FeIr₃ (Pm3̄m), (111) biaxial strain, ε = +2.25%
functional: PBEsol+DMFT
remark: doubtful: differences from other cells or methods may come from unequal k-meshes, smearings or other settings
electronic specific heat coefficient C_el/T: 18.852 mJ/(mol K²)